At the r²SCAN+rVV10 level, Ni3PtTe8 (space group C2/m, monoclinic) shows an energy above the convex hull of 9 meV atom⁻¹, a cohesive energy per atom of 3.69 eV atom⁻¹, an electronic DOS g(EF) of 0.52 per eV per atom, a bare linear specific-heat coefficient γb of 14.6 mJ/(mol K²), a density of 8.28 g/cc and an E_form (SOC) of -0.274 eV atom⁻¹.

At the r2SCAN level, YHf2Ga9 (space group P4/mmm, tetragonal) shows an energy above the convex hull of 43 meV atom⁻¹, a cohesive energy per atom of 3.96 eV atom⁻¹, an electronic DOS g(EF) of 0.30 per eV per atom, a bare linear specific-heat coefficient γb of 8.5 mJ/(mol K²), a density of 8.48 g/cc and an E_form (SOC) of -0.426 eV atom⁻¹.

At the r2SCAN level, Ni5IrZn4 (space group P4/mmm) shows an energy above the convex hull of 24 meV atom⁻¹, a cohesive energy per atom of 3.81 eV atom⁻¹, an electronic DOS g(EF) of 0.54 per eV per atom, a bare linear specific-heat coefficient γb of 12.7 mJ/(mol K²), a density of 10.52 g/cc and an E_form (SOC) of -0.188 eV atom⁻¹.

According to r2SCAN, Nb2Ni2Rh (space group P4/mbm, tetragonal) has an energy above the convex hull of 27 meV atom⁻¹, a cohesive energy per atom of 5.84 eV atom⁻¹, an electronic DOS g(EF) of 0.41 per eV per atom, a bare linear specific-heat coefficient γb of 4.80 mJ/(mol K²) and a density of 9.56 g/cc.